DFT (r2SCAN) gives α-GeTe (space group R3m) (+1.2% biaxial strain in the (0001) plane) a strain perpendicular to the (0001) plane of -1.220 %.
DFT (PBEsol) gives trigonal Pt2Al3 (space group P-3m1) ((0001) biaxial strain, ε = -3%) a strain perpendicular to the (0001) plane of 2.552 %.
rev-vdW-DF2 gives hexagonal SiC (space group P-6m2) ((0001) biaxial strain, ε = -0.5%) a strain perpendicular to the (0001) plane of 0.154 %.
DFT (PBEsol) predicts that wurtzite InN (space group P63mc) ((0001) biaxial strain, ε = +4.5%) has a strain perpendicular to the (0001) plane of -3.861 %.
DFT (PBEsol) gives rhombohedral InAlO3 (space group R3m) ((0001) biaxial strain, ε = -1%) a strain perpendicular to the (0001) plane of 0.812 %.
DFT (r2SCAN) predicts that rhombohedral GaBAs2 (space group R3m) ((0001) biaxial strain, ε = -1.5%) has a strain perpendicular to the (0001) plane of 0.514 %.
DFT (PBEsol) gives trigonal BeZnSeTe (space group P3m1) ((0001) biaxial strain, ε = -1.5%) a strain perpendicular to the (0001) plane of 0.680 %.
DFT (PBEsol) gives calcite CaCO3 ((0001) biaxial strain, ε = +0.8%) a strain perpendicular to the (0001) plane of -1.106 %.